Crystal & Symmetry & System & Method & Remark & Result \\
\hline
Ba$_2$Zr$_3$S$_8$ & C2/m & - & r²SCAN & - & E$_f$ -2.03 eV per atom \\
Li$_2$PtIn & F-43m & - & AM05 & - & E$_f$ -0.52 eV per atom \\
Ce$_4$IrBr$_5$ & C2/m & - & r2SCAN+U & - & D(E$_F$) 0.16 per eV per atom \\
Rb$_2$LiGdH$_6$ & Fm-3m & - & r2SCAN+rVV10 & - & max. atomic moment 6.83 Bohr magnetons; saturation magnetisation μ_0M_s 0.00 T; energy of the lowest non-ferromagnetic order relative to the ferromagnetic state -0.6 meV per magnetic atom \\
Mg$_2$PN$_3$ & Cmc2$_1$ & C atom occupying a N lattice site (CN), site 4a at 0 0.39 0.12 & r2SCAN with HSE06 band edges & - & FWHM at room temperature of the luminescence from electron capture by a centre of charge 0 0.60 eV \\
ZnAs & Pbca & - & r²SCAN & - & K/G 1.64; compressional wave velocity 4.69 km/s; transverse speed of sound 2.72 km/s; mean sound velocity v$_m$ 3.02 km/s; T$_{Debye}$ 334 K; theoretical minimum κ$_L$ 0.78 W/(m K) \\
Sn$_4$AsSbBr$_2$ & P2/m & on the lattice of Pb4AsSbBr2 & r²SCAN & doubtful: differences from other cells or methods may come from unequal k-meshes, smearings or other settings & lowest Γ-point phonon frequency excluding acoustic modes (imaginary reported as negative) -42.64 cm⁻¹ \\
Sc$_4$TaN$_5$ & Immm & - & r²SCAN & - & density 6.47 g/cm^3; formation energy with respect to competing phases 37 meV atom⁻¹; E$_{coh}$ 6.83 eV per atom; density of states at the Fermi energy 0.17 per eV per atom \\
ScHfSi2 & Amm2 & - & r²SCAN & metallic, and in good metals electrons carry most of the heat & K/G 1.53; compressional wave velocity 6.09 km/s; transverse speed of sound 3.60 km/s; mean sound velocity v$_m$ 3.99 km/s; T$_{Debye}$ 459 K; theoretical minimum κ$_L$ 1.1 W/(m K) \\
CaPdSi & P213 & - & r²SCAN & - & avg. Bader charge (Ca) 1.42 e; avg. Bader charge (Pd) -1.56 e; avg. Bader charge (Si) 0.14 e \\
MgGeSe$_2$ & R-3m & - & r²SCAN & - & mean atomic volume 21.8 Å³/atom \\
Na$_2$Al$_2$As$_3$ & P2$_1$/c & - & r²SCAN & - & avg. Bader charge (Na) 0.84 e; avg. Bader charge (Al) 2.00 e; avg. Bader charge (As) -1.90 e \\